{"formula": "cubic ZrRu2SrO6", "sg": "Fm-3m", "xc": "PBEsol", "remark": "another spin order may be lower", "total spin moment [μB per formula unit]": 1.66}
{"formula": "tetragonal NpFr4O5", "sg": "I4", "xc": "r2SCAN+U", "total spin moment [μB per formula unit]": 1.0}
{"formula": "OsAlO4", "sg": "P21/c", "xc": "PBEsol+SOC", "total spin moment [μB per formula unit]": 0.40}
{"formula": "rhombohedral PaNaO3", "sg": "R-3c", "xc": "r2SCAN+rVV10", "total spin moment [μB per formula unit]": 0.00}
{"formula": "Mg3AlN", "sg": "Pm-3m", "xc": "r2SCAN", "total spin moment [μB per formula unit]": 0.00}
{"formula": "rhombohedral Al5Ag", "sg": "R-3m", "xc": "revTPSS", "total spin moment [μB per formula unit]": 0.00}
{"formula": "tetragonal AgSr2F7", "sg": "I4/mcm", "xc": "r2SCAN", "total spin moment [μB per formula unit]": 0.00}
{"formula": "tetragonal TlPO3", "sg": "P-421c", "xc": "r2SCAN", "total spin moment [μB per formula unit]": 0.00}
{"formula": "monoclinic CuCo6", "sg": "C2/m", "xc": "PBEsol", "remark": "another spin order may be lower", "total spin moment [μB per formula unit]": 9.70}
{"formula": "CrF3", "sg": "R-3c", "xc": "PBEsol", "remark": "in its own antiferromagnetic order", "total spin moment [μB per formula unit]": 0.00}
{"formula": "orthorhombic Fe5Li3Na2O10", "sg": "Pna21", "xc": "r2SCAN+U+rVV10", "total spin moment [μB per formula unit]": 0.00}
{"formula": "cubic PbLa31", "sg": "Pm-3m", "xc": "r2SCAN", "total spin moment [μB per formula unit]": 0.00}
{"formula": "triclinic AlBeLiF6", "sg": "P1", "xc": "r2SCAN", "total spin moment [μB per formula unit]": 0.00}
{"formula": "trigonal In3ZnTe5", "sg": "P3m1", "xc": "rev-vdW-DF2", "total spin moment [μB per formula unit]": 0.00}
{"formula": "triclinic FeW2MoS4", "sg": "P-1", "xc": "HSE06", "remark": "another spin order may be lower", "total spin moment [μB per formula unit]": 4.0}
{"formula": "orthorhombic GaCs3Sb2", "sg": "Immm", "xc": "r2SCAN", "total spin moment [μB per formula unit]": 0.00}